Computed values

## Nb2TiZnPb4O12 in Pm
r2SCAN meta-GGA results
mean Bader atomic volume of lead: 20.4 Å³
mean Bader atomic volume of zinc: 8.9 Å³
mean Bader atomic volume of titanium: 7.2 Å³
mean Bader atomic volume of niobium: 9.4 Å³
mean Bader atomic volume of oxygen: 12.9 Å³

## Al8RhCo2 in Immm
r2SCAN meta-GGA results
mean Bader atomic volume of cobalt: 27.0 Å³
mean Bader atomic volume of rhodium: 29.6 Å³
mean Bader atomic volume of aluminum: 8.5 Å³